Simulation summary

[r2SCAN] Cs₄SSe in #123: unit-cell volume = 286.8 Å³, number of formula units Z = 1
[r2SCAN] Ni2Pd3Cu3 in P4mm: unit-cell volume (Z = 1) = 100.9 Å³
[HSE06] LaLi₅ in #216: unit-cell volume (Z = 4) = 559.6 Å³
[PET-OMat-S (machine-learned potential)] ordered Mg₀.₂Zn₀.₈S₀.₈Se₀.₂ in #160: unit-cell volume (hexagonal axes, 30 atoms) = 643.4 Å³
[HSE06] GaB₄N₄Sb in #44: unit-cell volume = 183.8 Å³, number of atoms in the cell = 20, volume per atom = 9.190 Å³
[vdW-DF-cx] delafossite CuGaO₂ in #166: unit-cell volume (hexagonal axes) = 134.5 Å³, number of formula units Z = 3
[r²SCAN+rVV10] CsCuCl₂ in #166: unit-cell volume (hexagonal axes) = 539.9 Å³, number of atoms in the cell = 12, volume per atom = 44.99 Å³
[PBEsol] SnGe in #186: unit-cell volume = 114.1 Å³, number of formula units Z = 2, volume per atom = 28.53 Å³
[PBE] LaTaN₂F₂ in #36: unit-cell volume (24 atoms) = 359.8 Å³, volume per atom = 14.99 Å³
[PBEsol] ZrSi3O8 in C2/m: unit-cell volume = 215.3 Å³, number of atoms in the cell = 24, volume per atom = 8.970 Å³
[r²SCANh] ordered Mg₀.₈Cd₀.₂S in #119: unit-cell volume = 462.8 Å³, number of atoms in the cell = 20
[HSEsol] ordered EuPd₂As₀.₅P₁.₅ in #38: unit-cell volume (20 atoms) = 343.8 Å³
[SevenNet-l3i5 (machine-learned potential)] Mn₄GaC in #97 (remark: not the ground state; doubtful: it relaxed to a cell whose proportions differ from the given one's by over 8%): unit-cell volume = 131.5 Å³, number of atoms in the cell = 12, volume per atom = 10.96 Å³
[r2SCAN] Ta₄CN in #12: unit-cell volume = 162.8 Å³, number of atoms in the cell = 12
[PBEsol] VTi2SiC4 in P3m1: unit-cell volume = 94.02 Å³, number of atoms in the cell = 8
[PET-OMat-S (machine-learned potential)] CsYV2O6 in P4/mmm: unit-cell volume (10 atoms) = 123.0 Å³